Ni2ZrGa in P6_3/mmc, no. 194 was studied in DFT (r2SCAN), where its ΔEf equals -0.6 eV per atom.